At the r2SCAN+rVV10 level, R-3 BaSnF6(10-10) on P41212 SiO2(001) shows a shortest interfacial contact distance of 1.59 Å and an interface dipole of -2.12 eV. At the DFT (PBEsol) level, SrBiFeTiO6 (space group R3, no. 146) (remark: not the ground state) shows a theoretical energy band gap of 0.6 eV. At the DFT (r2SCAN) level, W77Si5N18 glass (remark: a learned potential made the glass; some cells are partly ordered; this method failed its lab check) shows a total thermal conductivity (T = 100 K) of 1.89 W m-1 K-1, a total thermal conductivity (T = 150 K) of 2.66 W m-1 K-1, a total thermal conductivity (T = 200 K) of 3.40 W m-1 K-1, a total thermal conductivity (T = 250 K) of 4.12 W m-1 K-1, a total thermal conductivity (T = 400 K) of 6.26 W m-1 K-1 and a total thermal conductivity (T = 500 K) of 7.69 W m-1 K-1. According to DFT (r2SCAN), Rb(H2SO4)(HSO4) (space group P2_1/c, no. 14) has an elastic stiffness C46 of -0.4 GPa. At the r2SCAN+rVV10 level, La4SnSe2S (space group Imma, no. 74) shows an imaginary part of the interband dielectric function at 0.5 eV of 25, an imaginary part of the interband dielectric function at 0.75 eV of 10, an imaginary part of the interband dielectric function at 1 eV of 6.3, an imaginary part of the interband dielectric function at 1.25 eV of 5.3, an imaginary part of the interband dielectric function at 1.5 eV of 7.2 and an imaginary part of the interband dielectric function at 2 eV of 7.9. According to r2SCAN with HSE06 band edges, a Rb vacancy (V_Rb) in RbZn2(HPO4)(PO4) (space group P-1, no. 2) (remark: further charges may be stable) has a ZPL position for electron capture by a center of charge 0 of 4.33 eV, a reorganisation energy λ for electron capture by a centre of charge 0 of 1.21 eV, an average phonon energy ⟨ħω⟩ for electron trapping at a defect of charge 0 of 78 meV, a S (Huang–Rhys, lower bound) for e⁻ capture at q = 0 of 15.6, a classical activation energy for non-radiative electron capture by a centre of charge 0 of 2.00 eV and a PL peak position for radiative electron capture by the 0 charge state of 3.12 eV. At the DFT (r2SCAN) level, LaCu4P3 (space group P4/mmm, no. 123) shows a DOS at the Fermi level of 0.36 per eV per atom. At the mBEEF level, a Cl atom occupying a N lattice site (Cl_N) (site 1 of 2) in Ti4AuN3 (space group P6_3/mmc, no. 194) (Cl doping level: 4.17%) shows a density of states within about 0.4 eV of the Fermi energy of 0.458 states/eV per atom. At the DFT (r2SCAN) level, Sc4C2ON (space group I-4m2, no. 119) shows an unscreened plasma frequency of 3.63 eV, a √⟨v_F²⟩ of 4.08 ×10⁵ m/s, a ρ_0λ product of 16.2 ×10⁻¹⁶ Ω m², an ω_p,min of 2.98 eV, a ħω_p (max) of 3.92 eV and a resistivity scaling figure of merit ρλ for the best axis of 14.7 ×10⁻¹⁶ Ω m². According to r2SCAN+rVV10 with HSE06 band edges, the Ba (110)/AlN (11−20) interface has a φ_Bn of 2.30 eV. According to PET-OMat-S (machine-learned potential), HfFePtSi2 (space group I-4m2, no. 119) has a polycrystalline shear modulus in the Voigt-Reuss-Hill approximation of 82.94 GPa, a polycrystalline Young's modulus (Hill) of 216.7 GPa, an elastic constant C11 of 257.8 GPa, an elastic constant C12 of 156.9 GPa, an elastic constant C13 of 130.4 GPa and an elastic constant C33 of 329.2 GPa. According to DFT (r2SCAN), the (110) surface of BaAl2Si3O4N4 (space group Cmc21) (ending in Ba over N) has a Ba surface-atom displacement along the outward normal, referenced to the slab center of -0.57 Å. At the EAM (force field) level, Fe2PdNi6 (space group C2/m, no. 12) shows a K_0 of 155 GPa. According to DFT (r2SCAN), a (001)-oriented surface of ErRuSi (space group Pnma, no. 62) (terminated by Er over Si) has an Er surface-atom displacement along the outward normal, referenced to the slab center of -0.07 Å. According to DFT (r2SCAN), Ag4Au4Te (space group I4/mmm, no. 139) has a DOS at the Fermi level of 0.31 per eV per atom. According to DFT (r2SCAN), BaAg2Au (space group R-3m, no. 166) has an imaginary part of the interband dielectric function at 0.5 eV of 51, an imaginary part of the interband dielectric function at 0.75 eV of 39, an imaginary part of the interband dielectric function at 1 eV of 30, an imaginary part of the interband dielectric function at 1.25 eV of 16, an imaginary part of the interband dielectric function at 1.5 eV of 10 and an imaginary part of the interband dielectric function at 2 eV of 6.9. According to HSE06 with spin–orbit coupling, electrons in TiNbSbO6 (space group P-1) has a (PF/τ)_max (300 K) of 27 ×10¹⁰ W/(m K² s), a (PF/τ)_max (600 K) of 34 ×10¹⁰ W/(m K² s) and a (PF/τ)_max (900 K) of 34 ×10¹⁰ W/(m K² s). According to PET-OMAD-S (machine-learned potential), PdPtAl4 (space group P4/mmm, no. 123) has a K_0 of 127 GPa. At the DFT (r2SCAN) level, a random alloy of Cu2ZnSi0.875Ge0.125S4 (space group Pmn21) shows a mixing enthalpy ΔH_mix of 0.4 meV/atom, a regular-solution interaction parameter of 0.029 eV per shared site, a density ρ of 4.09 g cm⁻³ and a V/V_Vegard − 1 of 0.0 %. According to DFT (r2SCAN), ZrPd8Al2 (space group C2/m) has an average Zr Bader charge of 1.81 e, an average Pd Bader charge of -0.70 e and an average Al Bader charge of 1.89 e. At the hybrid DFT (HSE06) level, Sc substituting for Hf in HfGeO4 (space group P4/nbm) (1 in 8) shows a substitution energy of 3.4 eV. According to DFT (r2SCAN), Ta5Ru6Ge (space group Immm, no. 71) has a bare intraband plasma frequency ħω_p of 3.30 eV, a minimum unscreened ħω_p over polarizations of 2.78 eV, an energy of the lowest plasmon mode of 23.79 eV, a percentage of solar radiation absorbed by an opaque slab of 44 %, a visible light transmittance of a 10 nm film of 15 % and a hyperbolic spectral bandwidth Δ(ħω) of 0.00 eV. According to DFT (r2SCAN), NiPd5Au4 (space group P4/mmm, no. 123) has a d(log moment)/d(log volume) of 0.38 and a B of 172 GPa. According to hybrid DFT (HSE06), Ca2MgN2 (space group C2/m, no. 12) (ε_biax = -0.5% in the (001) plane) has a min. optical phonon freq. at Γ (imag. as negative) of 144.2 cm^-1.